the lithium hafnium zirconium sulfide LiHf2ZrS6 [P-31m] was studied in DFT (r2SCAN), where its total spin moment per formula unit equals 0.00 μB.
the Ti-Au-Ga-Al compound Ti4AuGa2Al9 [I4/mmm] was studied in DFT (r2SCAN), where its total spin moment per formula unit equals 0.00 μB.
Within HSE06+D3, the cobalt molybdenum fluoride CoMoF7 [P-1] (remark: the magnetic order is undecided) is found to have a total spin moment per formula unit of 0.00 μB.
Within PBEsol+U+SOC, the strontium iron ruthenium oxide SrFeRuO6 [P312] (remark: other calculations of this phase find no net moment) is found to have a total spin moment per formula unit of 3.99 μB.
the hafnium vanadium oxide Hf3VO8 [C2/m] was studied in DFT (PBEsol) (remark: another spin order may be lower), where its total spin moment per formula unit equals 1.00 μB.
Within DFT (PBEsol), cubic perovskite potassium iron trifluoride (remark: not the ground state) is found to have a total spin moment per formula unit of 0.00 μB.
the potassium magnesium molybdenum fluoride KMgMoF6 [Imma] was studied in r²SCAN+U, where its total spin moment per formula unit equals 3.00 μB.
Within DFT (PBEsol), GdYNb2O8 [I-4m2] (remark: another spin order may be lower) is found to have a total spin moment per formula unit of 7.00 μB.
Within DFT (r2SCAN), the Ti-V-Mn-Fe compound TiVMnFe [F-43m] is found to have a total spin moment per formula unit of 1.06 μB.
the rubidium bismuth fluoride RbBiF4 [Ama2] was studied in DFT (r2SCAN), where its total spin moment per formula unit equals 0.00 μB.
double perovskite Ba2MnMoO6 was studied in r²SCAN+U, where its total spin moment per formula unit equals 0.00 μB.
Within r²SCAN+rVV10, VTeS [C2/m] (remark: the magnetic order is undecided) is found to have a total spin moment per formula unit of 1.38 μB.
the cesium cadmium chloride Cs3CdCl5 [I4/mcm] was studied in r²SCAN+rVV10, where its total spin moment per formula unit equals 0.00 μB.
the sodium lanthanum telluride NaLaTe2 [R-3m] was studied in DFT (PBE), where its total spin moment per formula unit equals 0.00 μB.
Y8PtAs3Se4 [R-3m] was studied in DFT (r2SCAN), where its total spin moment per formula unit equals 0.69 μB.
zeta-dimanganese nitride was studied in DFT (PBEsol) (remark: other calculations of this phase find no net moment), where its total spin moment per formula unit equals 3.48 μB.
Au2SbSe3 [C2/c] was studied in r²SCAN+rVV10, where its total spin moment per formula unit equals 0.00 μB.
the titanium zinc oxide Ti3Zn2O [P4_132] was studied in DFT (r2SCAN) (remark: the magnetic order is undecided), where its total spin moment per formula unit equals 1.57 μB.
Within PBE+U, the zinc manganese fluoride ZnMnF5 [C2/c] is found to have a total spin moment per formula unit of 0.00 μB.
Within DFT-LDA, the Fe-Co-Zn compound Fe2CoZn [P4mm] (remark: another spin order may be lower) is found to have a total spin moment per formula unit of 6.30 μB.
Zr2C [R-3m] was studied in DFT (r2SCAN), where its total spin moment per formula unit equals 0.00 μB.
Within hybrid DFT (HSE06), Rb2BaAs2 [P63/mmc] is found to have a total spin moment per formula unit of 0.00 μB.
Within DFT (PBE), the titanium iron oxide TiFeO3 [R3m] is found to have a total spin moment per formula unit of 0.00 μB.
Within DFT (r2SCAN), the silver palladium sulfide AgPd3S4 [P4_2/m] is found to have a total spin moment per formula unit of 0.00 μB.
sodium yttrium bromide [P2_1/c] was studied in r²SCAN+rVV10, where its total spin moment per formula unit equals 0.00 μB.
Within DFT (PBEsol), the niobium cobalt silicide NbCoSi [Pnma] is found to have a total spin moment per formula unit of 0.00 μB.
Within r²SCAN+D4, GaSiAsSe [R3m] is found to have a total spin moment per formula unit of 0.00 μB.
the manganese cobalt nickel silicide Mn2Co3NiSi2 [P4/nmm] was studied in DFT (r2SCAN), where its total spin moment per formula unit equals 10.30 μB.
Within DFT (r2SCAN), the vanadium carbide V3C2 [Immm] is found to have a total spin moment per formula unit of 0.00 μB.
LaZnPO [P4/nmm] was studied in DFT (r2SCAN), where its total spin moment per formula unit equals 0.00 μB.
CeCu2BiO2Se2 [P4mm] was studied in HISS (remark: another spin order may be lower), where its total spin moment per formula unit equals 1.00 μB.
Within DFT (r2SCAN), Li5Zn2N3 [R-3m] is found to have a total spin moment per formula unit of 0.00 μB.